Calculated properties

orthorhombic Ta5Nb6Sb (tantalum niobium antimonide) in Immm was studied in r2SCAN meta-GGA, where its Ta 5d PDOS per atom integrated over occupied states equals 4.0, its mean energy of the filled tantalum 5d states measured from the Fermi level equals -1.69 eV, its Nb 4d PDOS per atom integrated over occupied states equals 4.3, its mean energy of the filled niobium 4d states measured from the Fermi level equals -1.84 eV, its Sb 5s PDOS per atom integrated over occupied states equals 1.4 and its mean energy of the filled antimony 5s states measured from the Fermi level equals -10.76 eV.
Within r²SCAN+SOC, Nb2Al3Pt3 in Pmmn (2 + 2 superlattice) is found to have a D(E) averaged from about 0.4 eV below to about 0.4 eV above EF of 0.606 states/eV per atom.
orthorhombic FeLiAsO4 in I2_12_12_1 was studied in r²SCAN+U, where its ρ equals 3.63 g cm⁻³.
trigonal Mg2ZnF6 (magnesium zinc fluoride) in P-3m1 was studied in r2SCAN meta-GGA, where its electron effective mass in the ab plane equals 0.54 m₀ and its electron effective mass along the c axis equals 0.59 m₀.
Within r²SCAN+rVV10, triclinic C13H14FeO5 in P-1 is found to have a mean Bader atomic volume of iron of 9.1 Å3, a mean Bader atomic volume of hydrogen of 6.5 Å3, a mean Bader atomic volume of carbon of 8.7 Å3 and a mean Bader atomic volume of oxygen of 18.5 Å3.
Within r²SCAN-L, cubic SrLaCoH6 (strontium lanthanum cobalt hydride) in F-43m is found to have a D(E) averaged from about 0.4 eV below to about 0.4 eV above EF of 0.151 states/eV per atom and a spin polarization P close to the Fermi level of -8.41 %.
Within r2SCAN meta-GGA, a (-111)-oriented surface of triclinic Zr-Mn-Ni compound Zr3Mn2Ni4 in P-1 is found to have an E_surf of 2.0 J m⁻².
Sc4Ru3Pd in Cmmm was studied in r2SCAN meta-GGA, where its lattice parameter along the a axis equals 6.440 angstrom, its length of lattice vector b equals 12.86 angstrom, its c-axis lattice parameter equals 3.225 angstrom, its ρ equals 7.331 g cm⁻³ and its average distance from each atom to its closest neighbor equals 2.763 angstrom.
A (010)-oriented surface of monoclinic Mg5LaSb9Se9S11 in Cm was studied in r2SCAN meta-GGA, where its E_surf equals 0.4 J m⁻².
Within r2SCAN meta-GGA, rhombohedral Bi2MgSnO6 (bismuth magnesium tin oxide) in R3 is found to have an electron effective mass in the ab plane of 0.89 m₀ and an electron effective mass along the c axis of 0.58 m₀.
orthorhombic Hf-Pd-Cu compound HfPdCu2 in Pmmn was studied in r2SCAN meta-GGA, where its unscreened Drude plasma frequency ħω_p equals 4.26 eV, its minimum unscreened ħω_p over polarizations equals 3.60 eV, its lowest bulk plasmon energy equals 13.81 eV, its absorptance averaged over the solar spectrum in the opaque limit equals 46 %, its VLT (10 nm film) equals 28 % and its energy width ΔE of the hyperbolic window equals 0.00 eV.
monoclinic Li2ScNpTe4 (lithium scandium neptunium telluride) in P2/m was studied in r²SCAN+rVV10, where its cohesive energy Ec equals 4.12 eV/atom, its ρ equals 6.01 g cm⁻³ and its ΔEf with SOC equals -1.287 eV/atom.
tetragonal La2ScZnO (lanthanum scandium zinc oxide) in P4/mmm was studied in r2SCAN meta-GGA, where its real permittivity ε′ at 633 nm equals -2.7 and its imaginary part of the dielectric constant at a wavelength of 633 nm equals 25.
Conduction-band electrons in tetragonal MgBeSn2P4 (magnesium beryllium tin phosphide) in I-4 was studied in HSE06 with spin–orbit coupling, where its highest power factor normalised by the relaxation time at 300 K with a Seebeck coefficient of magnitude no less than 100 microvolts per K equals 14 ×10¹⁰ W/(m K² s).
Within r2SCAN meta-GGA, cubic Sr-Ca-Ag-Zn compound SrCaAgZn in F-43m is found to have an unscreened Drude plasma frequency ħω_p of 5.34 eV, a lowest bulk plasmon energy of 4.21 eV, an extent of the optically clear region above the plasmon energy of 0.00 eV, a localized surface plasmon resonance quality factor −ε1/ε2 at 633 nm of 0.77, an absorptance averaged over the solar spectrum in the opaque limit of 32 % and a VLT (10 nm film) of 53 %.
Cd on the Bi site in monoclinic Rh3GeBi2 in Cm (1 of 12 replaced) was studied in AM05, where its D(E) averaged from about 0.4 eV below to about 0.4 eV above EF equals 0.538 states/eV per atom.